{"compound": "tetragonal perovskite strontium chromite", "system": "V_Cr^× defect, under chromium-rich conditions", "method": "r2SCAN+U", "remark": "Another defect let the crystal relax to a form that is 9 meV per atom lower, so the crystal may be unstable, though in a metal so small a gain may come from the sampling of k-points", "energy of formation with atoms fixed at their unrelaxed positions [eV]": 9.95}
{"compound": "BaZnGe", "space_group": "P6_3/mmc", "system": "V_Ge^× defect, under germanium-rich conditions", "method": "r2SCAN meta-GGA", "energy of formation with atoms fixed at their unrelaxed positions [eV]": 2.46}
{"compound": "Mg3TeSe2", "space_group": "Cc", "system": "V_Te^× defect, under tellurium-rich conditions", "method": "r2SCAN+rVV10", "energy of formation with atoms fixed at their unrelaxed positions [eV]": 4.48, "change in total magnetic moment [Bohr magnetons]": 0.0}
{"compound": "Ca2AuZn4Si3", "space_group": "P-4m2", "system": "V_Ca^× defect, under calcium-rich conditions", "method": "r2SCAN meta-GGA", "energy of formation with atoms fixed at their unrelaxed positions [eV]": 3.27}
{"compound": "BaRuO4", "space_group": "P2_1/c", "system": "V_Ba^× defect, under barium-rich conditions", "method": "r2SCAN meta-GGA", "energy of formation with atoms fixed at their unrelaxed positions [eV]": 8.73}
{"compound": "La3YO6", "space_group": "Ia-3", "system": "V_La^× defect, under lanthanum-rich conditions", "method": "r2SCAN meta-GGA", "energy of formation with atoms fixed at their unrelaxed positions [eV]": 14.78, "change in total magnetic moment [Bohr magnetons]": 1}
{"compound": "orthorhombic cadmium diphosphide", "system": "V_P^× defect, Wyckoff position 4a at (0.01, 0.73, 0.15), P-rich limit", "method": "r2SCAN meta-GGA", "energy of formation with atoms fixed at their unrelaxed positions [eV]": 2.68, "change in total magnetic moment [Bohr magnetons]": 1}
{"compound": "CaCu3Rh4O12", "space_group": "Im-3", "system": "V_Ca^× defect, under calcium-rich conditions", "method": "r2SCAN meta-GGA", "remark": "Another defect let the crystal relax to a form that is 3 meV per atom lower, so the crystal may be unstable, though in a metal so small a gain may come from the sampling of k-points", "energy of formation with atoms fixed at their unrelaxed positions [eV]": 7.93, "change in total magnetic moment [Bohr magnetons]": 2.2}
{"compound": "ZnAlAsSe", "space_group": "R3m", "system": "V_Al^× defect, under aluminum-rich conditions", "method": "r2SCAN meta-GGA", "energy of formation with atoms fixed at their unrelaxed positions [eV]": 4.78}
{"compound": "Hf5Si3", "space_group": "P6_3/mcm", "system": "V_Hf^× defect, Wyckoff position 4d (1/3, 2/3, 0), Hf-rich conditions", "method": "r2SCAN meta-GGA", "energy of formation with atoms fixed at their unrelaxed positions [eV]": 2.77}
{"compound": "GaVO4", "space_group": "C2/m", "system": "neutral V vacancy, V-rich", "method": "r2SCAN meta-GGA", "energy of formation with atoms fixed at their unrelaxed positions [eV]": 16.99, "change in total magnetic moment [Bohr magnetons]": 1}
{"compound": "Sr2FeO4", "space_group": "I4/mmm", "system": "V_O^× defect, Wyckoff 4c, x = 0, y = 0.5, z = 0, oxygen-rich", "method": "r2SCAN+U", "energy of formation with atoms fixed at their unrelaxed positions [eV]": 3.07, "change in total magnetic moment [Bohr magnetons]": 2}
{"compound": "EuAuIn", "space_group": "Pnma", "system": "neutral Au vacancy, Au-rich", "method": "r2SCAN meta-GGA", "energy of formation with atoms fixed at their unrelaxed positions [eV]": 1.95, "change in total magnetic moment [Bohr magnetons]": 0.2}
{"compound": "nickel cobalt sulfide", "space_group": "Fd-3m", "system": "V_S^× defect, under sulfur-rich conditions", "method": "r2SCAN meta-GGA", "energy of formation with atoms fixed at their unrelaxed positions [eV]": 3.07, "change in total magnetic moment [Bohr magnetons]": 0.0}
{"compound": "perovskite gadolinium nickelate", "space_group": "Pnma", "system": "V_Ni^× defect, under nickel-rich conditions", "method": "r2SCAN+U", "energy of formation with atoms fixed at their unrelaxed positions [eV]": 5.60}
{"compound": "ordered AlSb0.75As0.25", "space_group": "P-43m", "system": "V_Al^× defect, under aluminum-rich conditions", "method": "r2SCAN+rVV10", "energy of formation with atoms fixed at their unrelaxed positions [eV]": 3.63}